First-principles data

a tetragonal ZnSnP2(110)/tetragonal InGaAs2(112) [zincblende (110)] stack, fit 2 was studied in r2SCAN+rVV10 (remark: not checked against measurements), where its valence band step from InGaAs2 to ZnSnP2 equals -0.35 eV and its conduction band step from InGaAs2 to ZnSnP2 equals 0.70 eV.
Within SevenNet-0 (machine-learned potential), rhombohedral ordered Sc0.375In0.25Al0.375N (space group No. 160) is found to have a formation enthalpy of -1.03 eV/atom.
orthorhombic NpBaS3 (space group No. 62) was studied in r2SCAN+rVV10, where its principal EFG component V_zz at the Ba site equals -4.52 ×10²¹ V/m², its EFG asymmetry parameter η at the Ba site equals 0.18, its Ba NQCC (absolute value) equals 25.8 MHz and its highest Ba NQR frequency equals 13.0 MHz.
tetragonal TlTa3 (space group No. 123) (at 1.5 gigapascals) was studied in HISS, where its DOS within ~0.2 eV of E_F equals 0.376 states/eV per atom and its average band velocity magnitude at E_F equals 4.609 10⁵ m/s.
Mn8O13F3 (space group P1) was studied in HSE, where its magnitude of the largest Mn magnetic moment within atomic spheres equals 3.35 μ_B and its magnitude of the largest O magnetic moment within atomic spheres equals 0.11 μ_B.
Within r2SCAN+rVV10, Cs2AsBrCl6 (space group Fm-3m) is found to have an E_hull of 71 meV/atom, a cohesion energy of 2.73 eV/atom and a density ρ of 3.41 g/cm3.
rhombohedral AuLaSTe (space group No. 166) was studied in HSE06+D3(BJ) (remark: doubtful: it includes the strain energy of another functional's geometry), where its formation enthalpy equals -1.41 eV/atom.
Within r²SCAN, hexagonal VTiCP (space group No. 186) is found to have an ε′(633 nm) of 3.3 and an ε_2 at 633 nm of 21.
Sb-121 Mossbauer data on hexagonal PtHf6Sb2 (space group No. 189) was studied in r²SCAN, where its isomer shift at Sb nuclei (InSb standard) equals 2.41 mm/s, its signed quadrupole coupling constant (QCC) of Sb equals 0.38 mm/s, its principal EFG component V_zz at the Sb site equals -0.86 ×10²¹ V/m² and its EFG asymmetry parameter η at the Sb site equals 0.00.
Within HSE, rhombohedral Ga3Rh4Sc (space group No. 166) is found to have a lowest optical-branch frequency at the BZ center (negative for an imaginary mode) of 120.4 cm^-1.
cubic Pd6IrMn (space group No. 225) was studied in r²SCAN, where its principal EFG component V_zz at the Mn site equals -0.14 ×10²¹ V/m², its EFG asymmetry parameter η at the Mn site equals 0.00, its Mn NQCC (absolute value) equals 1.08 MHz, its highest Mn NQR frequency equals 0.324 MHz, its principal EFG component V_zz at the Pd site equals -2.56 ×10²¹ V/m² and its EFG asymmetry parameter η at the Pd site equals 0.53.
a cubic CdSe(110)/trigonal MgCl2(0001) stack was studied in r2SCAN+rVV10 with HSE06 band edges, where its valence band step from MgCl2 to CdSe equals 2.85 eV and its conduction band step from MgCl2 to CdSe equals -2.76 eV.
Within GGA-PBEsol, trigonal Al3Ga2InAs6 (space group No. 156) (+0.8% [11-20] uniaxial strain) is found to have an electron band mass of 0.08 m₀.
Within r²SCAN, hexagonal titanium phosphide (space group No. 194) is found to have an interband part of Im ε(ω) at a photon energy of 0.5 eV of 30, an interband part of Im ε(ω) at a photon energy of 0.75 eV of 28, an interband part of Im ε(ω) at a photon energy of 1 eV of 28, an interband part of Im ε(ω) at a photon energy of 1.25 eV of 24, an interband part of Im ε(ω) at a photon energy of 1.5 eV of 16 and an interband part of Im ε(ω) at a photon energy of 2 eV of 14.
Within r2SCAN+rVV10 with HSE06 band edges, F replacing S (F_{S}) in monoclinic ordered CuGaTe1.5S0.5 (space group No. 5) is found to have a (-/+) CTL above the VBM of 0.66 eV and a (-/+) CTL below the CBM of 0.81 eV.
BaSnCuSe3 (space group P21/m) (-1% biaxial strain in the (010) plane) was studied in r²SCAN, where its distance from selenium to the furthest atom in its first coordination sphere equals 2.897 Å and its strain along the (010) plane normal equals 0.676 %.
Within r²SCAN, rhombohedral AlMnCoMgO6 (space group No. 148) is found to have a formation enthalpy of -2.34 eV/atom.
orthorhombic Zn4AuRh3 (space group No. 47) was studied in r²SCAN (remark: metallic, and in good metals electrons carry most of the heat), where its bulk-to-shear modulus ratio equals 2.47, its longitudinal wave velocity equals 4.91 km/s, its transverse elastic wave velocity v_t equals 2.52 km/s, its mean sound velocity v_m equals 2.82 km/s, its Debye temp. equals 350 K and its minimum lattice thermal conductivity κ_min equals 0.96 W/m·K.
CaMg3(CO3)4 (space group R32) was studied in r²SCAN, where its phonon cut-off frequency ν_max equals 1622 cm^-1, its maximum longitudinal phonon frequency at the Gamma point equals 1622 cm^-1, its average phonon frequency ⟨ω⟩ equals 584 cm^-1, its Debye characteristic temperature from the first moment of the phonon spectrum equals 1120 K, its largest frequency gap in the phonon band structure equals 285 cm^-1 and its phonon zero-point energy E_ZP equals 108.5 meV/atom.
AlCd on top of a-HfO2 was studied in r2SCAN with HSE06 band edges (remark: a learned potential made the glass; doubtful), where its Schottky barrier height for holes equals 4.414 eV.
Within r2SCAN+U+rVV10, orthorhombic NiPd(NH3)4(C2O4)2·4H2O (space group No. 23) is found to have a density ρ of 2.13 g/cm3.
monoclinic ordered Cd0.875Zn0.125In2Br4 (space group No. 12) was studied in HSEsol, where its calculated electronic band gap E_g with SOC included equals 2.48 eV, its density ρ equals 4.92 g/cm3 and its decomposition energy (negative if stable) equals 20 meV/atom.
Within HSE06 with spin–orbit coupling, holes in monoclinic GeNb2O6 (space group No. 9) is found to have a Seebeck coefficient at 300 K and a carrier concentration of 1e+18 cm⁻³ of 610 μV K⁻¹, a Seebeck coefficient at 300 K and a carrier concentration of 1e+19 cm⁻³ of 412 μV K⁻¹, a Seebeck coefficient at 300 K and a carrier concentration of 1e+20 cm⁻³ of 219 μV K⁻¹ and a Seebeck coefficient at 300 K and a carrier concentration of 1e+21 cm⁻³ of 63 μV K⁻¹.
face-centered cubic Al(111)/rhombohedral B(10-11), fit 2 was studied in r2SCAN+rVV10, where its shortest nearest-neighbor distance across the interface equals 2.13 Å.
Within r²SCAN, rhombohedral InZnMg6Ba2 (space group No. 166) is found to have a principal EFG component V_zz at the In site of -0.74 ×10²¹ V/m², an EFG asymmetry parameter η at the In site of 0.00, an In NQCC (absolute value) of 13.9 MHz and a highest In NQR frequency of 2.31 MHz.
Within PBEsol+DMFT at 600 K with a fixed double counting, trigonal InCo3Fe2 (space group No. 164) (double counting: fixed, bands: pbesol, kelvin: 600) is found to have a magnetic-ion character at the poorer band edge in DMFT, set to 0 if gapless or if a wide band determines the gap of 0.00 % and a mean persistent Fe moment (DMFT) of 2.58 μ_B.
monoclinic Y2BaSi3O10 (space group No. 11) was studied in r2SCAN shifted to the HSE06 gap, where its refractive index extrapolated to infinite wavelength equals 1.71, its high-frequency relative permittivity equals 2.94, its refractive index n (λ = 589 nm) equals 1.73, its Δn(λ → ∞) equals 0.022, its birefringence at a wavelength of 589 nm equals 0.023 and its Abbe number equals 63.
triclinic UPCl10 (space group No. 2) was studied in r2SCAN+rVV10, where its E_hull equals 0.0 meV/atom, its cohesion energy equals 3.36 eV/atom, its density ρ equals 3.13 g/cm3 and its formation energy E_f calculated with spin–orbit coupling (SOC) equals -1.485 eV/atom.
tetragonal Sn4MgSe5 (space group No. 87) was studied in r2SCAN+rVV10, where its mean atomic volume equals 26.0 Å^3/atom.
C15H15FN4O2S2 (space group P-1) was studied in r2SCAN+rVV10, where its average Bader volume per C atom equals 9.0 Å3, its average Bader volume per H atom equals 6.1 Å3, its average Bader volume per O atom equals 16.3 Å3, its average Bader volume per N atom equals 13.2 Å3, its average Bader volume per S atom equals 27.6 Å3 and its average Bader volume per F atom equals 16.6 Å3.
WRu5 (space group P-62m) was studied in PBEsol+DMFT, where its largest persistent d-electron local moment in the paramagnet equals 0.107 μ_B, its highest instantaneous on-site magnetic moment of the d electrons equals 1.567 μ_B and its effective mass enhancement equals 1.152.
orthorhombic CrZrGe2 (space group No. 55) was studied in r²SCAN, where its volume dependence of the magnetic moment, ∂ln m/∂ln V equals 1.98 and its incompressibility K equals 110 GPa.